DFT results

- pentaniobium trisilicide [I4/mcm, No. 140], (102) slab: DFT-r2SCAN workfunction 4.14 eV
- TiTaIr2 [P4/mmm], (110) surface, 8.2 Å film: DFT (LDA) workfunction 4.80 eV
- La2PdGa10 [I4/mmm, No. 139], (001) slab, half a layer of La termination above Ga: DFT-r2SCAN workfunction 3.17 eV
- Ti6MoCo5 [Immm, No. 71], (123) slab: DFT-r2SCAN workfunction 4.34 eV
- MoPd3 [R-3m, No. 166], (11-20) slab, 5.5 Å film: DFT-PBEsol workfunction 4.76 eV
- Y2Hf2N3 [C2/m, No. 12], (100) slab, Y termination above N: DFT-r2SCAN workfunction 3.26 eV
- Ti3MoC4 [R-3m, No. 166], (11-20) slab, 4.6 Å film: HSEsol workfunction 4.27 eV
- Co2Al9 [P21/c, No. 14], (10-2) slab, no spin: DFT-r2SCAN workfunction 4.12 eV
- titanium silicocarbide MAX phase, (10-12) slab, half a layer of Si2C2 termination above Ti: DFT-r2SCAN workfunction 4.57 eV; vs measured: Ti3SiC2 (P63/mmc): work function 5.07 eV
- Sc4Zr [I4/m, No. 87], (110) slab, 15.2 Å film: HISS workfunction 2.99 eV
- Nb8In [I4/mmm, No. 139], (100) slab, 4.9 Å film: DFT-PBEsol workfunction 3.66 eV
- Hf4AlC2Se [P-6m2, No. 187], (11-20) slab, 5.0 Å film: DFT (LDA) workfunction 3.66 eV